Calculations on the complex formed by a F-on-O substitution and a F-on-O substitution in cubic Y2O3 with r²SCAN yield a minimum energy found with respect to the nearest pair for charge +2 and defect–defect distance 3.93 Å of 0.01 eV, a minimum energy found with respect to the nearest pair for charge +2 and defect–defect distance 4.24 Å of 0.14 eV, a minimum energy found with respect to the nearest pair for charge +2 and defect–defect distance 4.55 Å of 0.14 eV, a minimum energy found with respect to the nearest pair for charge +2 and defect–defect distance 4.57 Å of 0.20 eV, a minimum energy found with respect to the nearest pair for charge +2 and defect–defect distance 4.67 Å of -0.06 eV and a minimum energy found with respect to the nearest pair for charge +2 and defect–defect distance 4.87 Å of -0.10 eV.
Calculations on HfTaS3Se (#8) with r2SCAN+D3(BJ) yield an average DOS within approximately ±0.2 eV of the Fermi level of 0.344 states/eV per atom.
Calculations on La2FeAl4Ge2 (#139) with r²SCAN yield a V_zz(Al) of 3.88 ×10²¹ V/m², a quadrupole asymmetry parameter for aluminum of 0.74, an absolute value of the nuclear quadrupole coupling constant of aluminum of 13.7 MHz, a max. NQR freq. (Al) of 3.79 MHz, a V_zz(Ge) of 2.88 ×10²¹ V/m² and a quadrupole asymmetry parameter for germanium of 0.13.
Calculations on NbTi5C6 (#164) with PET-OMAD-S (machine-learned potential) yield an average volume per atom of 10 Å³ per atom.
With r2SCAN+rVV10, we obtain for SrZn3Sb3 (#148) (remark: metallic, and in good metals electrons carry most of the heat) a ratio of bulk modulus to shear modulus of 2.73, a longitudinal sound velocity of 3.17 km s⁻¹, a shear-wave speed c_s of 1.57 km s⁻¹, a v_m of 1.76 km s⁻¹, a θ_Debye of 174 K and a minimum lattice contribution to the thermal conductivity of 0.39 W/m·K.
Calculations on GeS monolayer contacted by Nb(110) with r2SCAN+rVV10 (remark: the sheet didn't stay whole) yield an ideal work of separation (unrelaxed) of 4.66 J/m^2, a contact work function of 4.72 eV and a change in E_vac after adding the 2D layer of -0.249 eV.
Calculations on non-crystalline SiAlTaOx (Si:Al:Ta = 78:11:11) with HSE (remark: a learned potential made the glass) yield a theoretical E_gap (incl. tail states) of 5.354 eV.
With r2SCAN + SOC, we obtain for holes in CaZnSi (#194) (remark: The undoped crystal's own electrons and holes change the coefficient by 10 μV/K or more up to 10²⁰ per cm³ at 300 K, up to 10²⁰ at 600 K and up to 10²⁰ at 900 K, and the second set's often at heavier doping and lower temperature too. Those values, of which some even have their sign reversed, hang on the overlap, and on giving electrons and holes the same relaxation time. r2SCAN can close a real gap. HSE06 gives these bands no gap) a thermopower S with 1e+18 carriers/cm³ at 300 K of -20 μV K⁻¹, a thermopower S with 1e+19 carriers/cm³ at 300 K of -19 μV K⁻¹, a thermopower S with 1e+20 carriers/cm³ at 300 K of -14 μV K⁻¹ and a thermopower S with 1e+21 carriers/cm³ at 300 K of 14 μV K⁻¹.
With AM05, we obtain for NaSnH (P21/m) an enthalpy of formation of -0.1 eV atom⁻¹.
Calculations on MgF2(100) [P42/mnm] on top of Si(110) [Fd-3m], fit 2 with r2SCAN+rVV10 yield an interface separation energy of 0.655 J/m^2, a shortest interfacial contact distance of 1.73 Å and an interface dipole Δ of -0.956 eV.
Calculations on TiNi2Zn (P4/mmm) with r²SCAN yield an interband imaginary permittivity ε″ at 0.5 eV of 54, an interband imaginary permittivity ε″ at 0.75 eV of 32, an interband imaginary permittivity ε″ at 1 eV of 22, an interband imaginary permittivity ε″ at 1.25 eV of 18, an interband imaginary permittivity ε″ at 1.5 eV of 16 and an interband imaginary permittivity ε″ at 2 eV of 17.
With r2SCAN + SOC, we obtain for electrons in ZrSnTe4 (#36) (remark: The undoped crystal's own electrons and holes change the coefficient by 10 μV/K or more up to 10¹⁹ per cm³ at 600 K and up to 10²⁰ at 900 K, and the second set's often at heavier doping and lower temperature too. Those values, of which some even have their sign reversed, hang on the gap, and on giving electrons and holes the same relaxation time. r2SCAN usually makes a gap too narrow. HSE06 gives these bands a gap of 0.50 eV) a maximum power factor per unit relaxation time (PF/τ) at 300 K of 7.7 ×10¹⁰ W/(m K² s), a maximum power factor per unit relaxation time (PF/τ) at 600 K of 17 ×10¹⁰ W/(m K² s) and a maximum power factor per unit relaxation time (PF/τ) at 900 K of 23 ×10¹⁰ W/(m K² s).
With r2SCAN+rVV10, we obtain for Ti3B4(001) [Immm] on top of NbAs(001) [I41md] a shortest interfacial contact distance of 2.45 Å.
Calculations on non-crystalline aluminum lanthanum oxide (La/(Al+La) = 0.37) with r2SCAN+rVV10 (remark: a learned potential made the glass) yield a mass density (ρ) of 4.615 g/cc, a Young modulus of 104.106 GPa, a mean coordination of the cations of 5.379, a bond length (mean) of 2.152 Å and a formation energy per atom of -3.457 eV atom⁻¹.
With r2SCAN+U, we obtain for Mo2O3 (R-3c) (at 600 K) a lattice thermal conductivity κ_L of 13 W/m·K, a lattice thermal conductivity κ_l in the absence of isotopic disorder of 13 W/m·K, a lattice thermal conductivity at a crystallite size of 100 nm of 8.4 W/m·K, a phonon thermal diffusivity of 4.1 mm²/s, a heat capacity at constant volume (C_v) of 3.20 MJ/(m³ K) and an anharmonic phonon linewidth as a percentage of phonon frequency (weighted by heat capacity) of 1.9.
Calculations on CaNiSn (#129) with DFT-LDA yield an average volume per atom of 21 Å³ per atom.